Q: What does r²SCAN with HSE06's shift give for amorphous Zn-Sn-Ga-O (cation ratio Zn:Sn:Ga = 40:33:27) (remark: a learned potential made the glass)?
A: The index of refraction (n) for 633 nm light is 2.031.

Task: estimate the r²SCAN with HSE06's shift result for amorphous Si0.533C0.467:H (40 at.% H, ρ = 1.766 g/cm³) (remark: a learned potential made the glass; this method failed a lab check: refractive index).
Answer: index of refraction (n) for 633 nm light 1.985